r²SCAN predicts that Na3Sc2AlO6 in No. 12 has a calculated min. direct gap of 5.11 eV.

HSE06 gives Zn2AuGaTe4 in I-42m a calculated min. direct gap of 1.33 eV, a calculated energy gap including spin-orbit interaction of 1.06 eV and a calculated smallest direct gap including spin–orbit coupling (SOC) of 1.06 eV.

HSE06 predicts that Pb2ReO5 in No. 13 has a calculated min. direct gap of 1.27 eV.

HSE06 gives TmHI2 in No. 160 (remark: 4f levels left out) a calculated min. direct gap of 3.99 eV, a calculated energy gap including spin-orbit interaction of 3.51 eV and a calculated smallest direct gap including spin–orbit coupling (SOC) of 3.80 eV.